DFT results

PBE gives Co3NiHf4 (No. 229) a volume of the unit cell of 254.9 Å³ and a number of atoms in the cell of 16.

PET-OMat-S (machine-learned potential) gives Pb3Ge3Si2 (No. 25) a unit cell volume of 236.6 Å³, a number of atoms in the cell of 8 and a volume per atom of 29.57 Å³.

r2SCAN gives Ca3BeN2O (No. 123) a unit cell volume (Z = 1) of 99.56 Å³ and a volume per atom of 14.22 Å³.

PET-OMat-S (machine-learned potential) predicts that B5AlN6 (No. 157) has a unit cell volume of 79.79 Å³ and a number of formula units Z of 1.

PET-OMAD-S+D3(BJ) (machine-learned potential) predicts that Al2SeS (No. 164) has a unit cell volume (8 atoms) of 175.0 Å³.

r2SCAN+rVV10 predicts that RbBi2 (P63/mmc) has a cell volume V (Z = 4) of 438.0 Å³ and a volume per atom of 36.50 Å³.

r2SCAN predicts that Nb2CuZn5 (No. 123) has a unit cell volume of 117.3 Å³, a number of formula units Z of 1 and a volume per atom of 14.66 Å³.

r2SCAN+rVV10 predicts that HgIn4Te2Se (No. 10) has a cell volume V of 221.2 Å³ and a number of formula units Z of 1.

vdW-DF2 gives HfSeS (No. 156) a volume of the conventional unit cell of 158.7 Å³, a number of formula units Z of 2 and a volume per atom of 26.44 Å³.

r2SCAN+U predicts that NaIn2UCl6 (R3) has a unit cell volume (hexagonal axes, Z = 3) of 942.6 Å³.

MACE-MPA-0 (machine-learned potential) gives VCo3GeSi3 (No. 146) a unit cell volume (hexagonal axes, 24 atoms) of 282.9 Å³.

PET-MAD-S 1.6 (machine-learned potential) predicts that AgInCl2 (No. 166) has a volume of the conventional unit cell (hexagonal axes, 12 atoms) of 311.5 Å³ and a volume per atom of 25.96 Å³.

r2SCAN+U gives Pm7Mn9O28 (No. 8) a cell volume V of 1012 Å³, a number of formula units Z of 2 and a volume per atom of 11.50 Å³.

optB88-vdW gives hexagonal boron nitride a cell volume V (4 atoms) of 35.93 Å³.

r2SCAN+rVV10 gives WF3 (tungsten trifluoride) (No. 193) a cell volume of 111.8 Å³ and a number of atoms in the cell of 8.

PET-OMAD-S (machine-learned potential) predicts that Hf2CuAl (No. 38) has a unit cell volume (Z = 2) of 141.0 Å³ and a volume per atom of 17.62 Å³.

HSE06 gives CdHgZn2Te4 (No. 6) a conventional cell volume of 255.8 Å³, a number of atoms in the cell of 8 and a volume per atom of 31.98 Å³.

rVV10 predicts that Mo4S5Se3 (No. 156) has a cell volume of 234.4 Å³ and a number of formula units Z of 1.

PET-OMat-S (machine-learned potential) gives PtFe4Ni3 (No. 5) a volume of the unit cell of 191.4 Å³ and a number of formula units Z of 2.

PBEsol predicts that TiW2 (No. 164) has a cell volume (3 atoms) of 46.82 Å³.

PBE gives Hf2NbTa2C5 (Imm2) a volume of the unit cell (Z = 2) of 233.0 Å³.

r2SCAN gives HgTe (mercuric telluride) (No. 154) a volume of the conventional unit cell (6 atoms) of 196.7 Å³.

r2SCAN predicts that YIr3Ga2 (P6/mmm) has a volume of the unit cell of 102.2 Å³ and a number of atoms in the cell of 6.

MACE-MPA-0 (machine-learned potential) gives Cu4Hg2SnGeSe8 (No. 38) a cell volume of 794.3 Å³ and a number of atoms in the cell of 32.

EAM (force field) predicts that Zr4NiCu (Cmmm) has a unit cell volume of 218.9 Å³ and a number of atoms in the cell of 12.

PET-OMat-S (machine-learned potential) gives Ta7Mo (No. 166) a volume of the unit cell (hexagonal axes) of 429.9 Å³ and a number of atoms in the cell of 24.

r2SCAN predicts that La2Mn2Ti2O11 (No. 8) has a unit cell volume of 391.3 Å³, a number of atoms in the cell of 34 and a volume per atom of 11.51 Å³.

r2SCAN gives BaPtTeO6 (No. 149) a unit cell volume (9 atoms) of 139.5 Å³.

r2SCAN gives Rb2HgF2 (No. 129) a unit-cell volume of 249.1 Å³, a number of formula units Z of 2 and a volume per atom of 24.91 Å³.

PBEsol predicts that Sr2ZnGa3 (No. 25) (remark: doubtful: it relaxed to a cell whose proportions differ from the given one's by over 8%) has a cell volume (Z = 1) of 149.2 Å³.

PBE predicts that Na2Bi2S3Te (No. 8) has a cell volume V (16 atoms) of 426.9 Å³ and a volume per atom of 26.68 Å³.

r2SCAN predicts that LiAgGeO3 (No. 62) has a cell volume of 260.2 Å³, a number of atoms in the cell of 24 and a volume per atom of 10.84 Å³.